First-principles data

Crystal  Space group  Functional  Result
ZnVN2  I-42d  r2SCAN  cell volume (16 atoms) 182.6 Å³
NY$_3$Zn  P4/mmm, No. 123  PET-OMat-S (machine-learned potential)  unit cell volume (5 atoms) 104.7 Å³
CdMg$_2$O$_4$Zn  I4/mmm, No. 139  MACE-MPA-0 (machine-learned potential)  unit cell volume 350.0 Å³; number of formula units Z 4
N$_4$NbTi$_3$  I4/mmm, No. 139  PBEsol  unit cell volume 154.0 Å³; number of formula units Z 2
diamond cubic Si  Fd-3m, No. 227  PBEsol  cell volume V 160.3 Å³; number of atoms in the cell 8; volume per atom 20.04 Å³
B$_4$BeY  Pbam, No. 55  r2SCAN  volume of the conventional unit cell 226.8 Å³; number of formula units Z 4; volume per atom 9.450 Å³
S$_5$SeSn$_4$Te$_2$  Cm, No. 8  r2SCAN  conventional cell volume 645.5 Å³; number of formula units Z 2; volume per atom 26.89 Å³
rock-salt YbS  Fm-3m  r2SCANh  unit cell volume (8 atoms) 178.4 Å³
KO$_5$TaTi  Pnma, No. 62  r2SCANh  unit cell volume 447.7 Å³; number of formula units Z 4
Ca$_2$MoN$_4$Sr  Pmn2$_1$, No. 31  HSE06  volume of the unit cell 279.2 Å³; number of formula units Z 2; volume per atom 17.45 Å³
trigonal Mg$_3$Sb$_2$  -  PBEsol+D3  conventional cell volume 125.5 Å³; number of atoms in the cell 5; volume per atom 25.09 Å³
AlBa$_2$Pd$_6$Sb  R-3m, No. 166  SevenNet-0 (machine-learned potential)  volume of the unit cell (hexagonal axes, Z = 3) 719.0 Å³
ClFe$_2$O$_4$P  C2/c, No. 15  r2SCAN+U  unit cell volume (Z = 8) 876.2 Å³
AgBrI$_3$Na$_3$  Pm-3m, No. 221  r2SCAN0  volume of the conventional unit cell (Z = 1) 243.4 Å³
Ga$_5$LuZn  P4/mmm, No. 123  HISS  cell volume V (Z = 1) 129.0 Å³
InY$_5$  Amm2, No. 38  r2SCAN  cell volume (Z = 2) 371.8 Å³; volume per atom 30.98 Å³